Calculated properties

According to r2SCAN meta-GGA, the (1 0 1) tetragonal intermetallic CeCr4Al8 surface (space group I4/mmm, tetragonal) (a half layer of Al termination above Al and Cr2Al2) has a work function Φ of 4.4 eV.
At the r2SCAN meta-GGA level, Ca2CdP2 (space group Cmc21) shows a largest component of the Pockels tensor of 1.58 pm/V, a maximum n³r of 36.6 pm/V and a maximum n³r/ε with ε along the applied field of 2.20 pm/V.